DFT results

* face-centered cubic rhodium: SevenNet-l3i5 (machine-learned potential) unit-cell volume 56.96 Å³, number of atoms in the cell 4
* Mg4Pt3Cd in P4/mmm: PBEsol volume of the unit cell 130.4 Å³, number of atoms in the cell 8
* WNbC2 in P4/mmm: PBEsol volume of the conventional unit cell 42.38 Å³, number of atoms in the cell 4
* tetragonal Sn2AlTaO6 in No. 123: PBEsol volume of the unit cell (10 atoms) 119.7 Å³, volume per atom 11.97 Å³